DFT results

* Ag₃Ba₄Ge₂₀ [Pm-3n, #223]: r2SCANh volume of the unit cell 1281 Å³, number of formula units Z 2, volume per atom 23.72 Å³
* CaHfNb2B8 [Immm]: DFT-r2SCAN unit cell volume 237.3 Å³, number of formula units Z 2
* pyrite-type RhSe2 [Pa-3]: optB88-vdW unit-cell volume (12 atoms) 227.5 Å³
* BaAl₂O₇B₂ [R32, #155]: r2SCAN+rVV10 unit-cell volume (hexagonal axes) 531.7 Å³, number of formula units Z 3